{"compound": "MoCs₃O₄", "space_group": "Pnma", "method": "r2SCAN+U", "formation energy per atom [eV atom⁻¹]": -1.96}
{"compound": "cubic Ag(111) on top of rhombohedral GeTe(112̄0)", "method": "r2SCAN+rVV10", "minimum distance across the interface d_min [angstrom]": 2.58, "interfacial dipole shift [eV]": 0.03}
{"compound": "Sm2Ni2In", "space_group": "Cmmm", "method": "r²SCAN", "unscreened intraband plasma energy [eV]": 4.13, "smallest eigenvalue of the unscreened plasma frequency tensor [eV]": 2.67, "lowest plasmon energy [eV]": 12.31, "−Re(ε)/Im(ε) at a wavelength of 633 nm": 0.24, "solar absorptivity of the opaque material [%]": 40, "visible light transmittance of a 10 nm film [%]": 27}
{"compound": "Ba₄SiTe₂", "space_group": "I4̄2d", "system": "neutral tellurium monovacancy, Te-rich conditions", "method": "r2SCAN+rVV10", "formation enthalpy [eV]": 4.57}
{"compound": "InNiCoMn", "space_group": "F4̄3m", "method": "r²SCAN", "absorptive part of the interband relative permittivity at 3 eV": 16, "absorptive part of the interband relative permittivity at 5 eV": 6.5}
{"compound": "C5H6O4Zn", "space_group": "P2/c", "method": "r2SCAN+rVV10", "energy above the convex hull [meV per atom]": 105, "cohesive energy [eV atom⁻¹]": 4.81, "mass density [g/cm^3]": 2.22}
{"compound": "trigonal Ni₂In₃(011̄1) on top of tetragonal NbAs(101)", "method": "r2SCAN+rVV10", "separation work [J m-2]": 1.95, "minimum distance across the interface d_min [angstrom]": 2.27, "work function of Ni₂In₃ minus that of NbAs [eV]": -0.182}
{"compound": "orthorhombic Ba₅Sb₄(100) on top of cubic Xe(100), lattice match 2", "method": "r2SCAN+rVV10", "separation work [J m-2]": 0.140, "minimum distance across the interface d_min [angstrom]": 4.31, "interfacial dipole shift [eV]": 0.559}
{"compound": "cubic SnBaO₃", "method": "r²SCAN", "NN Sn–O separation [angstrom]": 2.07, "NN Ba–O separation [angstrom]": 2.92}
{"compound": "ordered In₀.₇₅Al₀.₂₅Sb", "space_group": "C2/m", "method": "SevenNet-l3i5 (machine-learned potential)", "formation energy per atom [eV atom⁻¹]": -0.01}
{"compound": "La2Co2Si2C", "space_group": "C2/m", "method": "r²SCAN", "elastic constant C46 [GPa]": 14.1}
{"compound": "Sn₂O₅S", "space_group": "P4̄2₁c", "method": "r²SCAN", "root-mean-square displacement of Sn along one axis at 0 K [angstrom]": 0.042, "root-mean-square displacement of S along one axis at 0 K [angstrom]": 0.047, "root-mean-square displacement of O along one axis at 0 K [angstrom]": 0.068}
{"compound": "RhLuO₃", "space_group": "Pnma", "method": "r²SCAN", "energy above the convex hull [meV per atom]": 0.0, "cohesive energy [eV atom⁻¹]": 6.07, "mass density [g/cm^3]": 9.79}
{"compound": "HfTiN", "space_group": "Cmmm", "system": "(310) surface", "method": "r²SCAN", "E_vac − E_F [eV]": 3.68}
{"compound": "AlGa₂P₂As", "space_group": "I4̄m2", "method": "WC", "B_0 [GPa]": 77}
{"compound": "PuK₂Br₄Cl₂", "space_group": "C2/m", "method": "r2SCAN+rVV10", "Pu-site μ_spin magnitude (incl. SOC) [μ_B]": 3.70, "net spin moment with SOC [μB per formula unit]": 3.86}
{"compound": "Mo₆Ti", "space_group": "R3̄m", "method": "r²SCAN", "lowest zone-center optical phonon frequency (negative if imaginary) [cm^-1]": 176.5}
{"compound": "Ca₅BaTe₆", "space_group": "C2/m", "system": "tellurium monovacancy, 8j site at (0.24, 0.33, 0.74)", "method": "HSE06", "remark": "further charges may be stable", "(+2/+1) charge transition level above the VBM [eV]": 1.34, "(+2/+1) charge transition level below the CBM [eV]": 0.92, "(+1/0) charge transition level above the VBM [eV]": 2.04, "(+1/0) charge transition level below the CBM [eV]": 0.22}
{"compound": "ordered Sb₂Se₀.₇₅S₂.₂₅", "space_group": "P1̄", "system": "carbon interstitial", "method": "r2SCAN+rVV10, against HSE06's band edges", "donor energy level below the bottom of the conduction band [eV]": 0.74, "depth of the defect's deepest level from the nearer band edge [eV]": 0.76}
{"compound": "NiAg₂K₃Cl₈", "space_group": "P3̄m1", "method": "HSE06", "computed bandgap energy [eV]": 0.00}
{"compound": "LiVH₂P₂O₈", "space_group": "P2₁2₁2", "method": "HSE06", "computed bandgap energy [eV]": 3.09}
{"compound": "IrRa₅Br₅", "space_group": "C2/m", "method": "r2SCAN+rVV10", "magnetization M [Bohr magnetons per atom]": 0.00}
{"compound": "Co₂SrSbF₈", "space_group": "P1̄", "method": "r2SCAN+U", "elastic constant C24 [GPa]": -11.0, "elastic constant C25 [GPa]": -2.8, "elastic constant C26 [GPa]": -6.8, "elastic constant C34 [GPa]": -15.2, "elastic constant C35 [GPa]": -5.2, "elastic constant C36 [GPa]": -9.1}
{"compound": "PbTi₃N", "space_group": "Cmcm", "method": "Ziman's formula (on r2SCAN's electron-phonon coupling, with PBEsol's spin-orbit correction)", "temperature coefficient of the phonon-limited resistivity at room temperature (r2SCAN, with any spin-orbit correction) [% per K]": 0.389}
{"compound": "PtCoLi₄O₆", "space_group": "C2", "method": "r2SCAN+U", "average Bader volume of Li [Å^3]": 2.9, "average Bader volume of Co [Å^3]": 6.7, "average Bader volume of Pt [Å^3]": 12.2, "average Bader volume of O [Å^3]": 12.1}
{"compound": "RhCa₄Sb", "space_group": "C2/c", "method": "r²SCAN", "magnetization M [Bohr magnetons per atom]": 0.04}
{"compound": "Fe₃Tb₄B₆", "space_group": "C2/m", "method": "r²SCAN", "total mag. moment w/o 4f contribution [μB per formula unit]": 0.00}
{"compound": "ZrZnSb2", "space_group": "Amm2", "method": "r²SCAN", "color coordinate L*": 78, "a* (CIELAB colour)": -3, "colour coordinate b*": 4, "C* (CIELAB color)": 5}
{"compound": "Sr3CaAg4", "space_group": "P4/mmm", "method": "HISS", "N(E) within ~0.4 eV of E_F [states/eV per atom]": 0.606}
{"compound": "ordered Mg₀.₂₅Hg₀.₂₅Zn₀.₅Se", "space_group": "I4̄2m", "method": "HSE06", "computed bandgap energy [eV]": 1.93}
{"compound": "GaAgPtMg", "space_group": "F4̄3m", "system": "indium-on-magnesium substitution, 1 of 8 replaced", "method": "HSE06", "remark": "doubtful", "substitution energy [eV]": 0.88}
{"compound": "BaSrMo2O8", "space_group": "I-4m2", "method": "r²SCAN", "elastic constant C11 [GPa]": 112, "elastic constant C12 [GPa]": 20.5, "elastic constant C13 [GPa]": 35.5, "elastic constant C33 [GPa]": 143, "elastic constant C44 [GPa]": 17.9, "elastic constant C66 [GPa]": 2.2}